Computed values

Be₂Zn₃S₄Se (I4̄m2) / PBEsol / V/N 17.7 A^3/atom
In₂PAs (Pm), biaxial ε∥ = +0.8%, (001) plane / PBEsol (remark: doubtful: the gap is so narrow that the bands may be crossed or inverted) / theoretical minimum direct energy gap 0.041 eV
Mn₂Fe₃Al₄ (P3̄m1) / r2SCAN / d ln M/d ln V 1.07 / inverse volume compressibility 110 GPa
tungsten diselenide (WSe₂) (P6̄m2) / r2SCAN shifted to the HSE06 gap+SOC / theoretical blueshift of the absorption onset from the bandgap 0.14 eV / lowest photon energy with direct absorption coefficient α_dir ≥ 10 μm⁻¹ 2.27 eV / optical absorption coefficient for vertical transitions at a wavelength of 589 nm 6.3 per μm / η_max of an ideal 0.5 μm thick solar cell (direct transitions only) 25.7 %